Calculated properties

We ran r2SCAN+rVV10 on Ba3(O2)2I2 (C2/c, #15) and found that its volume of the conventional unit cell (36 atoms) is 906.8 Å³. When GeSi8C (R3m, #160) is calculated with HSE, the conventional cell volume (hexagonal axes) is 550.6 Å³ and the number of formula units Z is 3. We ran r²SCAN on AlGe (Cm, #8) and found that its unit-cell volume is 241.7 Å³ and its number of atoms in the cell is 12. We ran GGA-PBEsol on TlBGaAl2As5 (R3m) and found that its volume of the conventional unit cell (hexagonal axes) is 667.3 Å³ and its number of atoms in the cell is 30. We ran r²SCAN on Mn2Se3 (R-3m, #166) and found that its volume of the conventional unit cell (hexagonal axes, Z = 3) is 323.4 Å³. When MnNbBr6 (C2) is calculated with r2SCAN+U+rVV10, the cell volume is 468.5 Å³ and the number of atoms in the cell is 16. When Th2ReOs7B8 (P1, #1) is calculated with r²SCAN, the conventional cell volume is 231.5 Å³, the number of formula units Z is 1 and the volume per atom is 12.86 Å³. We ran GGA-PBEsol on cubic double perovskite Sr2GaSbO6 and found that its unit cell volume is 489.9 Å³ and its number of atoms in the cell is 40. When In4Ga3Sb3As4 (R3m, #160) is calculated with GGA-PBEsol, the volume of the conventional unit cell (hexagonal axes) is 1193 Å³ and the number of atoms in the cell is 42. We ran r2SCAN+rVV10 on Ba2CaWO6 (I4/m) and found that its conventional cell volume is 293.2 Å³, its number of atoms in the cell is 20 and its volume per atom is 14.66 Å³. When GeSi5N8 (Pm, #6) is calculated with PET-MAD-S 1.6 (machine-learned potential), the volume of the unit cell is 149.8 Å³ and the number of formula units Z is 1. When FeCo3 (P-6m2, #187) is calculated with MACE-MPA-0 (machine-learned potential), the cell volume V is 45.02 Å³ and the number of formula units Z is 1.